## orthorhombic SrBiO2I (space group Cmcm)
r2SCAN meta-GGA results
E_f: -2.0 eV per atom

## tetragonal Y2FeCo3Si4 (space group P-4m2)
r2SCAN meta-GGA results
plasma frequency: 3.66 eV
rms band velocity at the Fermi level: 4.19 ×10⁵ m/s
bulk resistivity × electron mean free path: 16.1 ×10⁻¹⁶ Ω m²
lowest free-carrier plasma energy: 3.33 eV
maximum plasma energy ħω_p: 4.24 eV
ρ × λ (best axis): 13.1 ×10⁻¹⁶ Ω m²

## Y2Ga3Al3(BO3)8 (space group P1)
r2SCAN meta-GGA results
E_f: -2.8 eV per atom

## orthorhombic Mo3VTe8 (space group Pmm2), point defect Bi_Te (site 2 of 4), 1/16 substitution
PBEsol+DMFT results
largest persistent d-electron local moment in the paramagnet: 0.564 μB
maximum instantaneous local moment of a d shell: 1.995 μB

## NbPt2 on InP(001)
r2SCAN meta-GGA results
specific interfacial energy: 0.74 J m-2

## rhombohedral Na3CoSc3O8 (space group R-3m)
r2SCAN+U shifted to the HSE06 gap results
refractive index extrapolated to infinite wavelength: 1.99
clamped-ion dielectric permittivity ε(∞): 3.95
n at 589 nm: 2.07
long-wavelength birefringence: 0.198
birefringence (λ = 589 nm): 0.239
Abbe number: 14

## Cs2NaSmCl6 (space group Fm-3m), electrons
r2SCAN + SOC results
S at carrier concentration 1e+18 cm⁻³ and T = 300 K: -627 μV/K
S at carrier concentration 1e+19 cm⁻³ and T = 300 K: -429 μV/K
S at carrier concentration 1e+20 cm⁻³ and T = 300 K: -240 μV/K
S at carrier concentration 1e+21 cm⁻³ and T = 300 K: -96 μV/K

## Y8S7 (space group Fm-3m)
r2SCAN meta-GGA results
electronic density of states at the Fermi level N(EF): 0.54 per eV per atom

## triclinic Ca2V2O7 (space group P-1)
r2SCAN meta-GGA results
K0: 76 GPa

## cubic Ba8SrB6N12 (space group Pm-3m)
r2SCAN meta-GGA results
energy above the hull (EAH): 0.0 meV atom⁻¹
cohesive energy Ec: 5.41 eV per atom
mass density: 4.65 g cm⁻³

## tetragonal CaSmCuO3Cl (space group P4/nmm)
r2SCAN meta-GGA results
average spin moment per Cu atom including induced moments: 0.62 μB

## monoclinic Na4Mn2(P2O7)F6 (space group P2/c)
r2SCAN+U results
K0: 54 GPa

## hexagonal FeGe (space group P6/mmm)
r2SCAN meta-GGA results
mass density: 7.27 g cm⁻³
cohesive energy Ec: 4.26 eV per atom
density of states at the Fermi level: 0.642 per eV per atom

## tetragonal UNCl (space group P4/nmm), point defect Ta_U, 1/8 substitution
MVS results
remark: doubtful
N(E) within ~0.4 eV of EF: 0.108 states/eV per atom
spin polarisation of the electronic states near the Fermi level: 99.99 %

## YAlSiO5 (space group P21/c)
r2SCAN meta-GGA results
net magnetization: 0.0 μB/atom

## tetragonal Zr4MoPd (space group P4/mmm)
MACE-MPA-0 (machine-learned potential) results
E_f: -0.2 eV per atom